Within DFT (r2SCAN), NaSbSe2 [R-3m] is found to have an average volume per atom of 25.8 Å³ per atom.